Computed values

GaCuSi$_2$O$_6$ (R3), biaxially strained by +2% in the (0001) plane by r2SCAN => strain energy E$_s$ 11.50 meV atom⁻¹, average of the two in-plane principal stresses (tension taken as positive) 10.50 GPa
Al$_2$NP (P3m1), (0001) biaxial strain, ε$_∥$ = +1%, ε$_⊥$ = 0 by BLYP => strain energy E$_s$ 2.284 meV atom⁻¹, average of the two in-plane principal stresses (tension taken as positive) 2.231 GPa
V$_5$B$_6$ (Cmmm), biaxially strained by +2.4% in the (001) plane by PET-OMAD-S (machine-learned potential) => strain energy E$_s$ 18.08 meV atom⁻¹, average of the two in-plane principal stresses (tension taken as positive) 13.70 GPa
KRb5Ag2Br4 (C2/m), -1.5% uniaxial strain along [100] by MACE-MPA-0 (machine-learned potential) => strain energy E$_s$ 0.305 meV atom⁻¹, uniaxial stress (tension positive) -0.146 GPa
Ba2BiNbO6 (C2/m), +1.6% uniaxial strain along [001] by MACE-MPA-0+D3(BJ) (machine-learned potential) => strain energy E$_s$ 1.906 meV atom⁻¹, uniaxial stress (tension positive) 2.393 GPa
ThK$_2$Br$_6$ (P$\bar{3}$1m), under uniaxial strain of +1% in the [11$\bar{2}$0] direction by PET-OMat-S+D3(BJ) (machine-learned potential) => strain energy E$_s$ 0.159 meV atom⁻¹, uniaxial stress (tension positive) 0.130 GPa
InAl5N6 (P3m1), -2% biaxial strain in the (0001) plane by PET-MAD-S 1.6 (machine-learned potential) => strain energy E$_s$ 11.30 meV atom⁻¹, average of the two in-plane principal stresses (tension taken as positive) -8.448 GPa
Al$_3$PtTi$_2$ (P6$_3$/mmc), (0001) biaxial strain, ε$_∥$ = +3%, ε$_⊥$ = 0 by MACE-MPA-0 (machine-learned potential) => strain energy E$_s$ 21.89 meV atom⁻¹, average of the two in-plane principal stresses (tension taken as positive) 6.916 GPa
Cd2Zn3S2Se3 (Imm2), -2.25% uniaxial strain along [010], other dimensions held by LDA => strain energy E$_s$ 4.009 meV atom⁻¹, uniaxial stress (tension positive) -2.574 GPa
hcp Al (P6$_3$/mmc), under uniaxial strain of +1.6% in the [0001] direction by EAM (force field) => strain energy E$_s$ 0.697 meV atom⁻¹, uniaxial stress (tension positive) 0.880 GPa
InGa3PSb3 (Amm2), +3% biaxial strain in the (100) plane, other dimensions held by PET-MAD-S 1.6 (machine-learned potential) => strain energy E$_s$ 18.56 meV atom⁻¹, average of the two in-plane principal stresses (tension taken as positive) 3.300 GPa
GeI3 (R-3), -1.5% biaxial strain in the (10-10) plane by PET-OMAD-S+D3(BJ) (machine-learned potential) => strain energy E$_s$ 1.508 meV atom⁻¹, average of the two in-plane principal stresses (tension taken as positive) -0.477 GPa
Cu3Au-type SnPd$_3$, (110) biaxial strain, ε$_∥$ = +3%, ε$_⊥$ = 0 by PBEsol => strain energy E$_s$ 31.85 meV atom⁻¹, average of the two in-plane principal stresses (tension taken as positive) 10.03 GPa
Au$_3$Na$_2$KP$_2$ (R$\bar{3}$m), applied [1$\bar{1}$00]–[0001] shear of +3% by r2SCAN => strain energy E$_s$ 1.119 meV atom⁻¹, shearing stress (τ) 0.515 GPa
RuCo2NiAl4 (P4/mmm), -1.2% biaxial strain in the (100) plane by r2SCAN (remark: doubtful) => strain energy E$_s$ 3.872 meV atom⁻¹, average of the two in-plane principal stresses (tension taken as positive) -4.333 GPa
chi-Co$_3$W, biaxially strained by +3% in the (10$\bar{1}$0) plane by CHGNet 0.3.0 (machine-learned potential) => strain energy E$_s$ 18.41 meV atom⁻¹, average of the two in-plane principal stresses (tension taken as positive) 7.956 GPa
SnPb$_4$Te$_5$ (R$\bar{3}$m), biaxially strained by -3% in the (0001) plane by r2SCAN => strain energy E$_s$ 12.97 meV atom⁻¹, average of the two in-plane principal stresses (tension taken as positive) -2.070 GPa
wurtzite InN (P6$_3$mc), (0001) biaxial strain, ε$_∥$ = +2.25%, ε$_⊥$ = 0 by PET-OMat-S (machine-learned potential) => strain energy E$_s$ 13.63 meV atom⁻¹, average of the two in-plane principal stresses (tension taken as positive) 5.844 GPa
Bi2O3 (P31c), -3.6% biaxial strain in the (0001) plane, other dimensions held by MACE-MPA-0 (machine-learned potential) => strain energy E$_s$ 13.72 meV atom⁻¹, average of the two in-plane principal stresses (tension taken as positive) -4.131 GPa
hexagonal GaS, applied [1$\bar{1}$00]–[11$\bar{2}$0] shear of +3.38% by rVV10 => strain energy E$_s$ 3.059 meV atom⁻¹, shearing stress (τ) 1.302 GPa
TaScO$_4$ (I$\bar{4}$m2), under uniaxial strain of -2.25% in the [001] direction by PBEsol => strain energy E$_s$ 2.953 meV atom⁻¹, uniaxial stress (tension positive) -2.980 GPa
TiO$_2$(B), under uniaxial strain of +0.5% in the [100] direction by GFN1-xTB (tight binding) => strain energy E$_s$ 0.142 meV atom⁻¹, uniaxial stress (tension positive) 0.849 GPa
Ni$_2$Pd$_2$PtFe$_3$ (Amm2), biaxially strained by +0.5% in the (010) plane by PET-OMat-S (machine-learned potential) => strain energy E$_s$ 0.414 meV atom⁻¹, average of the two in-plane principal stresses (tension taken as positive) 0.993 GPa
In3GaAs4 (Amm2), +4.5% biaxial strain in the (001) plane, other dimensions held by PBEsol => strain energy E$_s$ 40.97 meV atom⁻¹, average of the two in-plane principal stresses (tension taken as positive) 4.670 GPa
BeSe (P4/nmm), under uniaxial strain of +1% in the [100] direction by LDA => strain energy E$_s$ 0.640 meV atom⁻¹, uniaxial stress (tension positive) 1.260 GPa
SnSiO4 (I-4), -3.6% uniaxial strain along [100], other dimensions held by N12 => strain energy E$_s$ 4.563 meV atom⁻¹, uniaxial stress (tension positive) -1.757 GPa
Cd$_2$BeTe$_3$ (P3m1), biaxially strained by +2.4% in the (0001) plane by SevenNet-0+D3(BJ) (machine-learned potential) => strain energy E$_s$ 7.323 meV atom⁻¹, average of the two in-plane principal stresses (tension taken as positive) 1.622 GPa
IrAuS$_2$ (R$\bar{3}$m), under uniaxial strain of -2% in the [0001] direction by r2SCAN-L => strain energy E$_s$ 6.069 meV atom⁻¹, uniaxial stress (tension positive) -4.821 GPa
InAgSe$_2$ (R$\bar{3}$m), under uniaxial strain of +1.5% in the [1$\bar{1}$00] direction by PET-OMAD-S (machine-learned potential) => strain energy E$_s$ 0.892 meV atom⁻¹, uniaxial stress (tension positive) 0.916 GPa
AlAuZr (F$\bar{4}$3m), (001) biaxial strain, ε$_∥$ = +2%, ε$_⊥$ = 0 by r2SCAN => strain energy E$_s$ 14.19 meV atom⁻¹, average of the two in-plane principal stresses (tension taken as positive) 5.234 GPa
PtN$_2$ (Pa$\bar{3}$), biaxially strained by -0.8% in the (001) plane by r2SCAN+D3(BJ)+SOC => strain energy E$_s$ 3.293 meV atom⁻¹, average of the two in-plane principal stresses (tension taken as positive) -7.274 GPa
PdPt$_4$MgSb (P4/mmm), biaxially strained by +0.75% in the (001) plane by MACE-MPA-0 (machine-learned potential) => strain energy E$_s$ 1.053 meV atom⁻¹, average of the two in-plane principal stresses (tension taken as positive) 1.282 GPa